DFT results

Crystal, Symmetry, Functional, Result
InZr2F9, P321, PBE, volume of the unit cell (12 atoms) 255.0 Å³
YNi3B2, P6/mmm, SevenNet-0 (machine-learned potential), volume of the unit cell (6 atoms) 66.58 Å³
In2SbBi, P4mm, LDA, volume of the unit cell 113.3 Å³; number of formula units Z 1
LiMn2Ge3, I41/amd, PBE, volume of the unit cell 338.4 Å³; number of formula units Z 4
MgF2, Pbcn, r2SCAN, volume of the unit cell 128.4 Å³; number of atoms in the cell 12; volume per atom 10.70 Å³
CaNiPdAs2, I-4m2, r2SCAN, volume of the unit cell 177.1 Å³; number of formula units Z 2
Ni8B3C, P422, r2SCAN, volume of the unit cell (Z = 1) 102.0 Å³; volume per atom 8.501 Å³
La7Zn3, C2/m, r2SCAN, volume of the unit cell 607.6 Å³; number of formula units Z 2; volume per atom 30.38 Å³
SbB15Se16, Cm, r2SCAN+D4, volume of the unit cell (64 atoms) 1100 Å³; volume per atom 17.19 Å³
delafossite InCuO2, R-3m, PET-OMat-S (machine-learned potential), "volume of the unit cell (hexagonal axes, 12 atoms) 170.9 Å³; volume per atom 14.24 Å³"
Co4Ni15OsPt20, I4/m, PBEsol, volume of the unit cell 1037 Å³; number of atoms in the cell 80; volume per atom 12.96 Å³
VMoN, P4/nmm, PBEsol, volume of the unit cell 64.95 Å³; number of atoms in the cell 6
Ti4SiGeW2C8, Cm, PBEsol, volume of the unit cell 395.8 Å³; number of atoms in the cell 32
Co3ZnAl2, P4/mmm, PBEsol, volume of the unit cell 67.50 Å³; number of formula units Z 1; volume per atom 11.25 Å³
LuInGa2O6, P-3m1, SevenNet-0+D3(BJ) (machine-learned potential), volume of the unit cell 118.4 Å³; number of atoms in the cell 10
NbCoTe2, Cmce, rVV10, volume of the unit cell (Z = 8) 740.7 Å³